| formula | symmetry | functional | result |
|---|---|---|---|
| AlAg3 | No. 12 | EAM (force field) | volume of the unit cell (16 atoms) 269.9 Å³; volume per atom 16.87 Å³ |
| chalcostibite CuSbS2 | No. 62 | HSE06 hybrid DFT | unit-cell volume 335.4 Å³; number of formula units Z 4; volume per atom 20.96 Å³ |
| HfGeSi2O8 | No. 44 | DFT (PBEsol) | unit cell volume 229.0 Å³; number of formula units Z 2 |
| Al3Ni6Ti2Ta | No. 71 | r2SCAN meta-GGA | conventional cell volume (24 atoms) 305.0 Å³; volume per atom 12.71 Å³ |
| hexagonal NbSi2 | - | MS2 | conventional cell volume (Z = 3) 130.4 Å³ |
| AgNiCaGe | No. 129 | PET-OMat-S (machine-learned potential) | volume of the unit cell (8 atoms) 161.2 Å³ |
| ordered InSb0.25As0.75 | No. 221 | GFN1-xTB (tight binding) | unit-cell volume 167.4 Å³; number of atoms in the cell 8; volume per atom 20.93 Å³ |
| Ga3Pd2La | No. 191 | r2SCAN+rVV10 | unit cell volume (Z = 1) 108.7 Å³ |
| GeMoO6P | No. 14 | r2SCAN+U+rVV10 | cell volume V (Z = 4) 447.8 Å³ |
| MgCO3 | P321 | MS0 | unit cell volume 141.3 Å³; number of atoms in the cell 15 |
| K2S2O6 | No. 150 | r2SCAN+rVV10 | cell volume V 497.4 Å³; number of atoms in the cell 30; volume per atom 16.58 Å³ |
| La2PbTe4 | No. 12 | r2SCAN+rVV10 | cell volume 555.4 Å³; number of formula units Z 2 |
| SnSiO3 | No. 13 | HSE06 hybrid DFT | volume of the unit cell (60 atoms) 908.4 Å³; volume per atom 15.14 Å³ |
| Ge4SbAs7 | Pmc21 | r2SCAN+rVV10 | unit cell volume 590.6 Å³; number of atoms in the cell 24 |
| BaTa2O6 | P-31m | SevenNet-l3i5 (machine-learned potential) | cell volume V (Z = 1) 145.0 Å³ |
| InKCl3 | No. 148 | r2SCAN meta-GGA | unit cell volume (hexagonal axes, Z = 6) 935.8 Å³ |
| BAl3N2As2 | No. 8 | r2SCAN meta-GGA | unit-cell volume (Z = 2) 223.4 Å³ |
| Mn4TaTi3 | No. 47 | DFT (PBEsol) | cell volume V (Z = 1) 104.1 Å³ |
| Zn4MgSrP4 | No. 11 | r2SCAN meta-GGA | cell volume (Z = 2) 379.0 Å³ |
| NiSrSO6 | No. 149 | PET-OMAD-S (machine-learned potential) | unit-cell volume 101.9 Å³; number of formula units Z 1; volume per atom 11.32 Å³ |
| SnNiPd | No. 131 | HSE06 hybrid DFT | cell volume (6 atoms) 101.8 Å³; volume per atom 16.96 Å³ |
| TaMoO4 | Cmmm | r2SCAN meta-GGA | unit cell volume (12 atoms) 142.1 Å³; volume per atom 11.84 Å³ |
| Al4InP4Sb | No. 160 | HSE06 hybrid DFT | volume of the conventional unit cell (hexagonal axes) 691.9 Å³; number of formula units Z 3 |
| Li2RbI2Br | No. 115 | r2SCAN+rVV10 | conventional cell volume 194.9 Å³; number of atoms in the cell 6; volume per atom 32.48 Å³ |
| Sr2ZnCuAs2 | P-6m2 | SCAN | unit cell volume 138.3 Å³; number of atoms in the cell 6 |
| Ba7PbLa16Cu4Pt4O40 | P1 | r2SCAN+U | volume of the conventional unit cell 1119 Å³; number of atoms in the cell 72; volume per atom 15.54 Å³ |
| GeSiO4 | Pmn21 | DFT-LDA | volume of the unit cell 100.3 Å³; number of formula units Z 2 |
| Pt9Ru3Mg4 | No. 221 | r2SCAN meta-GGA | conventional cell volume (Z = 2) 481.3 Å³ |
| Tl2Te3 | No. 9 | r2SCAN meta-GGA | unit cell volume (Z = 4) 731.8 Å³; volume per atom 36.59 Å³ |
| BiLiO2 | No. 72 | r2SCAN+rVV10 | volume of the conventional unit cell (Z = 8) 447.7 Å³ |
| BaCr2SnS5 | P21/c | r2SCAN meta-GGA | unit cell volume (Z = 8) 1805 Å³ |
| Sb2SeTe2 | No. 12 | PBE+D3(BJ) | volume of the unit cell (Z = 4) 580.0 Å³ |